Calculated properties

Q: What does PBEsol, harmonic give for Zr2TcH6 in I4/mmm?
A: The ratio of the lowest phonon gap's upper edge to its lower (1 if there is no gap) by PBEsol is 3.97, the zero-point energy by PBEsol is 158.3 meV per atom, the vibrational entropy at 298 K by PBEsol is 100.8 J/(mol K) and the harmonic heat capacity at 298 K by PBEsol is 87.3 J/(mol K).

Task: estimate the r2SCAN with the coupling to phonons result for CaGaSi in P$\bar{6}$m2, No. 187.
Answer: Sommerfeld coefficient γ in r2SCAN 5.27 mJ/(mol K²)
Experimentally, CaGaSi (phase not stated) has a Sommerfeld coefficient of 3.9 mJ/(mol K²).

Q: What does PBEsol, harmonic, at constant volume give for NaLi$_3$(SO$_4$)$_2$ in P$\bar{3}$, No. 147?
A: The harmonic heat capacity at 298 K by PBEsol is 238 J/(mol K).

Q: What does DFT (PBEsol) give for VZn3 in Pm-3m (at 8 GPa)?
A: The lowest optical phonon at the zone centre (negative if imaginary) is 177.6 cm⁻¹, the mean linear thermal expansion coefficient at 300 K is 9.669 10⁻⁶/K, the mean Grüneisen parameter at 300 K is 1.631, the heat capacity at constant pressure at 300 K is 94.64 J/(mol K) and the entropy at 298.15 K is 114.72 J/(mol K).

Q: What does DFT (PBEsol) give for B2 RuGa in Pm-3m?
A: The mean linear thermal expansion coefficient at 300 K is 10.42 10⁻⁶/K, the mean Grüneisen parameter at 300 K is 2.384, the heat capacity at constant pressure at 300 K is 49.24 J/(mol K) and the entropy at 298.15 K is 65.94 J/(mol K).

Q: What does PBEsol, quasi-harmonic to first order, at constant pressure give for Sc$_5$As$_3$P in P4/nmm, No. 129?
A: The heat capacity at constant pressure at 300 K by PBEsol is 212.4 J/(mol K).

Q: What does a learned potential, harmonic, at constant volume, on a structure that the potential relaxed and DFT didn't give for KNa2BeF5 in I4/mcm (element: Na)?
A: The harmonic heat capacity at 298 K by a learned potential is 185.4 J/(mol K).

Task: estimate the DFT (PBEsol) result for rock-salt ZrC in Fm-3m.
Answer: mean linear thermal expansion coefficient at 300 K 5.395 10⁻⁶/K, mean Grüneisen parameter at 300 K 1.562, heat capacity at constant pressure at 300 K 37.94 J/(mol K) and entropy at 298.15 K 33.04 J/(mol K)
As measured, ZrC (Fm-3m) has a linear thermal expansion coefficient of 6.7 10⁻⁶/K (face-centred cubic, 293 to 873 K), a heat capacity of 9 cal/(mol K) (single crystal, 298.15 K) and a standard entropy of 33.32 J/(mol K) (298 K).

Task: estimate the PET-OMAD-S (machine-learned potential) result for WV$_2$Ru in Fm$\bar{3}$m, No. 225.
Answer: lowest optical phonon at the zone centre (negative if imaginary) 208.7 cm⁻¹, mean linear thermal expansion coefficient at 300 K 6.100 10⁻⁶/K, mean Grüneisen parameter at 300 K 1.627, heat capacity at constant pressure at 300 K 92.24 J/(mol K) and entropy at 298.15 K 108.44 J/(mol K)

Q: What does PET-OMAD-S (machine-learned potential) give for Hf$_3$ZrN$_4$ in P4/mmm, No. 123?
A: The entropy at 298.15 K is 172.88 J/(mol K).

Q: What does PBEsol, harmonic give for L21 PrCu₂In?
A: The ratio of the lowest phonon gap's upper edge to its lower (1 if there is no gap) by PBEsol is 1.15, the zero-point energy by PBEsol is 20.1 meV per atom and the vibrational entropy at 298 K by PBEsol is 173.2 J/(mol K).

Q: What does PET-OMAD-S (machine-learned potential) give for B19 WIr in Pmma?
A: The lowest optical phonon at the zone centre (negative if imaginary) is 84.39 cm⁻¹, the mean linear thermal expansion coefficient at 300 K is 5.679 10⁻⁶/K, the mean Grüneisen parameter at 300 K is 2.106, the heat capacity at constant pressure at 300 K is 48.32 J/(mol K) and the entropy at 298.15 K is 70.14 J/(mol K).